First-principles data

Q: What does r2SCAN+rVV10 give for Sn8Te4Se3S (R-3m, No. 166)?
A: The modulus of rigidity (G) is 32.0 GPa, the elastic modulus is 79.5 GPa, the lateral contraction ratio ν is 0.24, the mass per unit volume is 6.24 g/cm³, the hydrostatic bulk modulus is 51.7 GPa and the Ranganathan–Ostoja-Starzewski anisotropy index is 2.1.